First-principles data

At the BEEF-vdW level, Ta₂ReS₄Se₂ (P3m1, trigonal) (remark: doubtful: the cell isn't fully relaxed) shows a theoretical band gap of 0.00 eV.
According to r²SCAN+rVV10, Cs2Na2ThSe4 (C2/m) has a theoretical band gap of 2.53 eV.
According to HISS, WMo₅ (Cmmm, orthorhombic) has a theoretical band gap of 0.00 eV.
According to DFT-HSE06, MgZnS₂ (I4̄2d, tetragonal) has a theoretical band gap of 3.94 eV.